First-principles data

r2SCAN, of the electrons alone run on thallium barium tin selenide (Tl2BaSnSe4) (space group I-42m) finished: real part of the refractive index = 2.746, n_max − n_min = 0.171
r2SCAN, of the electrons alone, at long wavelengths run on lanthanum actinium fluoride (LaAcF6) (space group Pm-3) finished: real part of the refractive index = 1.710, n_max − n_min = 0.000
r2SCAN, of the electrons alone, at long wavelengths run on CsTaB2O6 (space group Amm2) finished: real part of the refractive index = 1.804, n_max − n_min = 0.046
r2SCAN, of the electrons alone, at long wavelengths run on NaTiO(AsO4) (space group Cc) finished: real part of the refractive index = 1.968, n_max − n_min = 0.200
r2SCAN, of the electrons alone, at long wavelengths run on lithium lanthanum copper oxide (LiLa2CuO4) (space group P4/mmm) finished: real part of the refractive index = 2.281, n_max − n_min = 0.056
r2SCAN, of the electrons alone, at long wavelengths run on indium protactinium oxide (InPaO4) (space group R-3m) finished: real part of the refractive index = 2.332, n_max − n_min = 0.030
r2SCAN, of the electrons alone, at long wavelengths run on Zr3TiO8 (space group P1) finished: real part of the refractive index = 2.269, n_max − n_min = 0.101
r2SCAN, of the electrons alone, at long wavelengths run on CsInSnTe4 (space group I-4) finished: real part of the refractive index = 2.423, n_max − n_min = 0.416